[r2SCAN+rVV10] Ag2(NH3)4SO4 in P-421c: volume of the conventional unit cell = 437.0 Å³, number of atoms in the cell = 46
[PET-OMat-S (machine-learned potential)] YAuGa in P63/mmc: cell volume = 126.6 Å³, number of formula units Z = 2, volume per atom = 21.11 Å³
[r2SCAN+rVV10] Mg19GeSe6S14 in I4/m: cell volume V (80 atoms) = 1475 Å³, volume per atom = 18.44 Å³
[MS-B86bl] ZrPd2Mg in Fm-3m: unit cell volume = 277.9 Å³, number of formula units Z = 4, volume per atom = 17.37 Å³
[DFT (r2SCAN)] Ruddlesden-Popper Ba3Zr2S7 in I4/mmm: conventional cell volume (24 atoms) = 646.8 Å³
[vdW-DF2] Hf5TiSn2Ge in Amm2: volume of the unit cell (Z = 2) = 395.8 Å³, volume per atom = 21.99 Å³
[PET-OMAD-S (machine-learned potential)] ScMo5 in Cmmm: unit cell volume = 189.3 Å³, number of atoms in the cell = 12
[DFT (r2SCAN)] ZnCo2O4 in P2/m: unit-cell volume (Z = 1) = 66.29 Å³, volume per atom = 9.470 Å³
[DFT (r2SCAN)] AgGa4AlSe8 in P-42m: conventional cell volume (14 atoms) = 350.7 Å³
[WC] AgRu in P4/mmm: unit cell volume = 30.17 Å³, number of formula units Z = 1
[r2SCAN+rVV10] KPt4Ga3 in P4/mmm: cell volume = 143.8 Å³, number of atoms in the cell = 8
[DFT-PBEsol] Sc4Se3Te3 in C2: unit cell volume = 501.8 Å³, number of formula units Z = 2, volume per atom = 25.09 Å³
[DFT-PBE] AuTlAl4 in P4/mmm: cell volume V = 126.2 Å³, number of atoms in the cell = 6
[hybrid DFT (HSE06)] LaAl7V6O18 in R-3: volume of the conventional unit cell (hexagonal axes) = 923.5 Å³, number of formula units Z = 3, volume per atom = 9.620 Å³
[HISS] NaMoGa2F6 in Fm-3m: conventional cell volume = 618.9 Å³, number of atoms in the cell = 40, volume per atom = 15.47 Å³
[r2SCAN+rVV10] Rb2PtICl3 in Amm2: unit cell volume = 468.3 Å³, number of formula units Z = 2